Calculated properties

Within PBEsol, MgB2GeO6 in R-3 (at p = 4 GPa) is found to have an onset of strong absorption (10 per μm) of 5.746 eV, a reflectance at 589 nm of 9.376 %, a refractive index at 589 nm of 1.883, an extinction coefficient at 589 nm of 0.000, a refractive index at 193 nm of 2.301 and an extinction coefficient at 193 nm of 0.304.

Within evGW0@r2SCAN, ScNbF8 in Amm2 is found to have an onset of strong absorption (10 per μm) of 9.590 eV, a reflectance at 589 nm of 4.560 %, a refractive index at 589 nm of 1.543, an extinction coefficient at 589 nm of 0.000, a refractive index at 193 nm of 1.642 and an extinction coefficient at 193 nm of 0.000.

Ti2PtNiSi2 in R3m (uniaxial ε_[11-20] = +2.4%, ε_⊥ = 0) was studied in PBEsol, where its onset of strong absorption (10 per μm) equals 1.449 eV, its reflectance at 589 nm equals 58.68 %, its refractive index at 589 nm equals 5.379, its extinction coefficient at 589 nm equals 3.373, its refractive index at 193 nm equals 1.619 and its extinction coefficient at 193 nm equals 2.561.